{"compound": "orthorhombic Ti2CaO5", "space_group": "Cmmm, orthorhombic", "method": "HSE06", "volume of the conventional unit cell [Å³]": 178.2, "number of atoms in the cell": 16}
{"compound": "trigonal Ga2Cu2Ge", "space_group": "P-3m1, trigonal", "method": "MACE-MPA-0 (machine-learned potential)", "unit cell volume (Z = 1) [Å³]": 81.36, "volume per atom [Å³]": 16.27}
{"compound": "monoclinic Ga2Au2Se3Te", "space_group": "C2, monoclinic", "method": "PBEsol", "cell volume V (16 atoms) [Å³]": 401.6}
{"compound": "orthorhombic SnZrGe", "space_group": "Cmcm, orthorhombic", "method": "r2SCAN", "conventional cell volume (Z = 4) [Å³]": 247.3}
{"compound": "rhombohedral ZrCaO3", "space_group": "R3c, rhombohedral", "method": "PBEsol", "conventional cell volume (hexagonal axes) [Å³]": 393.0, "number of formula units Z": 6}
{"compound": "monoclinic ZrTiSi2", "space_group": "C2/m, monoclinic", "method": "MS-B86bl", "cell volume [Å³]": 131.6, "number of formula units Z": 2, "volume per atom [Å³]": 16.45}
{"compound": "rhombohedral Ca2NF", "space_group": "R-3m, rhombohedral", "method": "r2SCAN", "volume of the unit cell (hexagonal axes) [Å³]": 183.5, "number of formula units Z": 3}
{"compound": "ZrRuSi", "space_group": "P-62m", "method": "PBE", "volume of the conventional unit cell (9 atoms) [Å³]": 144.3, "volume per atom [Å³]": 16.03}
{"compound": "cubic GeTe", "space_group": "Fm-3m, cubic", "method": "LDA", "unit-cell volume (Z = 4) [Å³]": 203.6}
{"compound": "orthorhombic In2PtCa", "space_group": "Cmcm, orthorhombic", "method": "r2SCAN", "volume of the conventional unit cell [Å³]": 362.9, "number of atoms in the cell": 16}
{"compound": "orthorhombic Ga5Pd6Mg", "space_group": "Cmmm, orthorhombic", "method": "r2SCAN", "volume of the conventional unit cell (24 atoms) [Å³]": 351.6}
{"compound": "hexagonal BeNa6O4", "space_group": "P63mc, hexagonal", "method": "r2SCAN", "volume of the conventional unit cell (Z = 2) [Å³]": 255.0}
{"compound": "perovskite TaSrNO2", "method": "PBEsol", "unit cell volume [Å³]": 256.7, "number of formula units Z": 4, "volume per atom [Å³]": 12.84}
{"compound": "MgAlGeN3", "space_group": "P21", "method": "r2SCAN", "volume of the unit cell (24 atoms) [Å³]": 270.2, "volume per atom [Å³]": 11.26}
{"compound": "La6AsPSe4", "space_group": "C2/m", "method": "PBEsol", "unit cell volume (24 atoms) [Å³]": 657.5}
{"compound": "RuGa2", "space_group": "Fddd", "method": "HSE06", "unit cell volume [Å³]": 334.6, "number of atoms in the cell": 24}